Calculated properties

compound & space group & method & volume of the conventional unit cell (Z = 2) [Å³] & volume per atom [Å³] \\
\hline
Br6 Ca1 Sn2 & #12 & rVV10 & 604.7 & 33.59 \\